First-principles data

DFT-r2SCAN run on TiFe6Al6 (Immm) finished: elastic constant C44 = 57.7 GPa, elastic constant C55 = 117 GPa, elastic constant C66 = 64.6 GPa
DFT-r2SCAN run on La2Ag3InAl4 (P-4m2) finished: lightness (L*) = 78, redness (a*) = 0.00, colour coordinate b* = 1, colour coordinate C* (CIELAB) = 1
GW (G0W0 from PBE) run on NaLiSrSiO4 (I-4), -2% biaxial strain in the (001) plane finished: computed bandgap = 7.15 eV
DFT-HSE06 run on β-AgGaO2, +5.4% [001]/[010] shear strain finished: computed minimum vertical band gap = 1.931 eV, median photon energy of the optical transitions = 9.685 eV, strain energy per atom = 3.795 meV/atom, σ_shear = 1.646 GPa [lab value: unstrained AgGaO2 (β, Pna21): band gap = 2.1 eV]